Simulation summary

[MACE-MPA-0 (machine-learned potential)] Ga3NbTi4 (space group #139): lowest optical phonon at the zone centre (negative if imaginary) = 91.70 cm⁻¹